Simulation summary

- MgZnSeS in P3m1, no. 156, valence-band holes: HSE06 + SOC peak relaxation-time-normalized power factor at 300 K 5.1 ×10¹⁰ W/(m K² s), peak relaxation-time-normalized power factor at 600 K 17 ×10¹⁰ W/(m K² s), peak relaxation-time-normalized power factor at 900 K 32 ×10¹⁰ W/(m K² s)
- V2RhIr5 in Amm2, no. 38: r2SCAN meta-GGA 450 nm reflectance 71 %, 550 nm reflectance 67 %, 633 nm reflectance 66 %, 650 nm reflectance 65 %
- Ta6S in P-1, no. 2, at T = 600 K: r2SCAN meta-GGA cutoff frequency for 50% of the phonon heat transport in 100 nm grains 60 cm-1, cutoff frequency for 90% of the phonon heat transport in 100 nm grains 158 cm-1
- Na2C2 in I41/acd, no. 142: r2SCAN meta-GGA E_above_hull 115 meV atom⁻¹, E_coh 4.23 eV/atom, D_calc 1.64 g/cc; vs experimental value: density = 1.575 g/cm³ (tetragonal)
- La4AlGe in F-43m: r2SCAN meta-GGA heat of formation -0.45 eV/atom
- 2H-SnS2, under uniaxial strain of -3% in the [1-100] direction: PET-OMAD-S+D3(BJ) (machine-learned potential) atomic volume 20.8 A^3/atom
- cubic Al(100) deposited on monoclinic Ga2O3(100): r2SCAN+rVV10 minimum atom–atom distance between film and substrate 1.87 Å, interface dipole 0.42 eV
- MgBe2Se3 in Cc, no. 9: diffusion Monte Carlo on cohesion (with LDA's fixed nodes) atomisation energy per atom calculated with diffusion QMC 3.80 eV/atom
- CoFeS4 in P2/m, no. 10: HSE06 hybrid DFT calculated bandgap energy 0.00 eV
- Hf8Pd3Cu in P4/mmm: r2SCAN meta-GGA Hf 5d electron count per atom (filled states) 3.0, hafnium 5d band centre (filled states only, Fermi level at zero) -1.82 eV, Pd 4d electron count per atom (filled states) 9.2, palladium 4d band centre (filled states only, Fermi level at zero) -3.91 eV, Cu 3d electron count per atom (filled states) 9.7, copper 3d band centre (filled states only, Fermi level at zero) -3.37 eV
- U2AsN2(11-20) slab in P-3m1, no. 164, 3.8-Å-thick slab: DFT (PBEsol) E_vac − EF 3.12 eV
- ZnCo2Cl6 in C2/c, no. 15: r2SCAN+U+rVV10 shifted to the HSE06 gap RI (long-wavelength limit) 1.76, high-frequency relative permittivity 3.11, refractive index at 589 nm 1.79, Δn(λ → ∞) 0.041, Δn at 589 nm 0.044, Vd 35
- Bi3SiS6 in Cmc21: r2SCAN+rVV10 D_calc 5.70 g/cc, signed distance to the hull of all other phases (positive above) 99 meV atom⁻¹, E_coh 3.52 eV/atom, DOS(EF) 0.47 per eV per atom
- CoTeSe2 in C2/m, no. 12: r2SCAN meta-GGA D(EF) 0.39 per eV per atom
- WCl3 in P1, no. 1, at T = 300 K: r2SCAN+U+rVV10 frequency below which phonons contribute 50% of κL 24 cm-1, frequency below which phonons contribute 90% of κL 35 cm-1
- WNiPt2 in Pmmm, no. 47: r2SCAN meta-GGA bulk elastic modulus 291 GPa
- HfTi2GaC in P4/mmm: r2SCAN meta-GGA D(EF) 0.53 per eV per atom
- BaAu2SnTe4 in I222: r2SCAN meta-GGA harmonic mean of the directional hole effective masses 0.524 m_0
- MgGa2Se4 in I-4, no. 82: r2SCAN meta-GGA NLO coefficient d_powder 21.1 pm/V, max. d_SHG (all polarizations parallel) 28.9 pm/V, nonlinear optical Miller delta δM 0.178 pm/V
- ordered Hg0.25Cd0.75Se in Pmn21, no. 31, Hg antisite on the Cd site (Hg_{Cd}), 2a site (0, 0.83, 0.5), most favorable growth conditions for the defect: r2SCAN+rVV10 with HSE06 band edges defect formation energy of the +2 charge state for EF at the valence band edge 0.89 eV, defect formation energy of the 0 charge state for EF at the valence band edge 0.07 eV
- CdZn3TeSSe2 in Amm2, no. 38: Stillinger-Weber (force field) atomic volume 24.5 A^3/atom
- InAs0.5P0.5/In0.4375Al0.0625Ga0.5As on InP(001): HSE06 + SOC CBM of the second layer relative to the first layer 0.0304 eV, VBM of the first layer relative to the second layer -0.114 eV, calculated band gap Eg of the first layer 0.834 eV, calculated band gap Eg of the second layer 0.751 eV
- spinel NiCr2O4 in Fd-3m, no. 227: r2SCAN meta-GGA (remark: in its own antiferromagnetic order) net magnetic moment μ 0.00 Bohr magnetons per atom; vs experimental value: saturation moment per atom = 0.043 μB (spinel)
- Sc3AsS2 in Immm, no. 71: DFT-LDA DOS within ~0.4 eV of EF 0.462 states/eV per atom